A sheet of Bi2Te3 was studied in HSE06@PBE, where its calculated electronic band gap equals 1.4 eV. Within mBJ, ilmenite-type magnesium metastannate (R-3) is found to have a calculated electronic band gap of 4.4 eV. In the lab, MgSnO3 (phase not stated) shows an optical gap of 3.38 eV (film, direct allowed, spray-deposited from 1:1 Mg:Sn solution, annealed at 500 C, Tauc plot). Within hybrid DFT (HSE06), matlockite-type calcium hydride bromide is found to have a calculated electronic band gap of 5.4 eV. antifluorite potassium telluride was studied in HSE06@PBE, where its calculated electronic band gap equals 3.0 eV. Within r2SCAN+rVV10, BeCs2SiO4 (Cm) is found to have a calculated electronic band gap of 3.9 eV. Within r2SCAN+U, Be2MoI2Cl5 (Pma2) is found to have a calculated electronic band gap of 2.6 eV. Tl2AuBr (I4/mcm) was studied in hybrid DFT (HSE06), where its calculated electronic band gap equals 0.0 eV. WMoCa2O8 (I-4) was studied in DFT (r2SCAN), where its calculated electronic band gap equals 4.0 eV.